Computed values

ZrFe4Si2 (Pnnm), (130) surface | DFT (r2SCAN) | E$_{surf}$ 2.2 J m-2
spinel Si$_{3}$N$_{4}$(210) | r²SCAN+rVV10 (remark: may be polar) | E$_{surf}$ 3.6 J m-2 [measured: Si3N4 (phase not stated): mean surface energy 1.8 J/m² (powder, clean, not oxidised)]
B27 TiSi(001), terminated by Ti over Si | DFT (r2SCAN) | E$_{surf}$ 2.0 J m-2
ThSiS$_{4}$(112) (I4$_{1}$/acd) | DFT (r2SCAN) | E$_{surf}$ 0.4 J m-2
PrIrIn5 (P4/mmm), (112) surface, ending in 2 In over PrIrIn | DFT (r2SCAN) | E$_{surf}$ 0.9 J m-2
ZnS(100) (P4$_{2}$/mnm) | DFT (r2SCAN) | E$_{surf}$ 0.3 J m-2
La$_{2}$Cu$_{2}$GeSn(11$\bar{2}$0) (P$\bar{6}$m2), 6.6 Å thin film | DFT (PBEsol) | E$_{surf}$ 1.3 J m-2
Sr2LuIrO6 (P21/c), (010) surface, ending in O over O | DFT (r2SCAN) | E$_{surf}$ 1.5 J m-2
α-RuP$_{4}$(010), 4.7 Å thin film | hybrid DFT (HSE06) | E$_{surf}$ 1.6 J m-2
anapaite (Ca$_{2}$Fe(PO$_{4}$)$_{2}$·4H$_{2}$O), (001) face, terminated by O over OH | r²SCAN+U | E$_{surf}$ 0.5 J m-2
V$_{4}$N$_{5}$(10$\bar{1}$1) (P6$_{3}$/mmc) | DFT (PBEsol) | E$_{surf}$ 3.0 J m-2
Pd$_{2}$YSi(10$\bar{1}$0) (P6$_{3}$/mmc), 14.7 Å thin film | DFT (PBEsol) | E$_{surf}$ 1.8 J m-2
triclinic V$_{2}$NiO$_{6}$(110), terminated by O over a half-occupied layer of O, O, V and V$_{2}$O$_{2}$ | r²SCAN+U | E$_{surf}$ 0.6 J m-2
Zn$_{4}$Au$_{2}$Zr$_{3}$(001) (C2/m), 21.0 Å thin film | DFT (r2SCAN) | E$_{surf}$ 1.4 J m-2
FeReV$_{6}$(112) (I4/mmm) | DFT (r2SCAN) | E$_{surf}$ 3.0 J m-2
Na$_{2}$RbSbO$_{4}$(100) (I$\bar{4}$2m), 8.9 Å thin film | hybrid DFT (HSE06) | E$_{surf}$ 0.5 J m-2
AuGdO$_{3}$(101) (Pbcm) | DFT (r2SCAN) | E$_{surf}$ 1.1 J m-2
AuCs$_{2}$(211) (I4/mmm) | r²SCAN+rVV10 | E$_{surf}$ 0.2 J m-2
SrAuZnSi2 (I-4m2), (100) surface, 6.4 Å film | N12 (remark: doubtful: it includes the strain energy of another functional's geometry) | E$_{surf}$ 1.1 J m-2
Pb6S5 (C2/m), (10-1) surface, ending in Pb6S5 over Pb6S5 | r²SCAN+rVV10 | E$_{surf}$ 0.3 J m-2
cubic V$_{2}$FeO$_{4}$(001) | r²SCAN+rVV10 (remark: may be polar) | E$_{surf}$ 1.6 J m-2
SnBiLiS$_{4}$(103) (P4/nnc) | r²SCAN+rVV10 | E$_{surf}$ 0.3 J m-2
Na$_{2}$CsP(011) (Pmmn) | DFT (r2SCAN) | E$_{surf}$ 0.2 J m-2
Sr2CoTeO6 (P21/c), (011) surface, ending in half a plane of Co over O | r²SCAN+U | E$_{surf}$ 1.1 J m-2